crystal & symmetry & functional & magnetisation [T] & size of the spin polarisation at Fermi level [%] & lead of parallel spins over the best other order [meV per magnetic atom] \\
\hline
Na2OsTaO6 & P21/c & r²SCAN & 0.00 & 0.0 & -170 \\